Calculated properties

O2Sn in Pbca (biaxially strained by +0.5% in the (001) plane) was studied in SevenNet-l3i5 (machine-learned potential), where its energy relative to the unstrained cell equals 0.586 meV/atom and its mean in-plane stress, positive in tension equals 1.587 GPa.
Within SevenNet-0 (machine-learned potential), B2GaLuO6 in R-3 (biaxially strained by -3% in the (0001) plane) is found to have an energy relative to the unstrained cell of 20.53 meV/atom and a mean in-plane stress, positive in tension of -11.19 GPa.
Mg2Sn2Se3Te in Cm (-2% biaxial strain in the (100) plane) was studied in DFT-PBEsol, where its energy relative to the unstrained cell equals 4.763 meV/atom and its mean in-plane stress, positive in tension equals -1.573 GPa.
Within DFT-PBEsol, CoAs2 in P21/c (-1% uniaxial strain along [010]) is found to have an energy relative to the unstrained cell of 1.587 meV/atom and a uniaxial stress, positive in tension of -3.410 GPa.